First-principles data

Formula; Functional; Work per unit area to rigidly separate the interface [J m-2]; Equilibrium interlayer distance deq [angstrom]; Work function Φ of the contact [eV]; Vacuum level with the sheet relative to that without it [eV]
ML MoSSe (S side down) on a Nb2CS2 electrode; r2SCAN+rVV10; 0.364; 3.08; 5.78; -0.933